Calculations on Fr2I4Mn (P2_1/m, no. 11) with r2SCAN+U+rVV10 yield a modulus of the Mn atomic spin moment with SO coupling of 4.49 μB.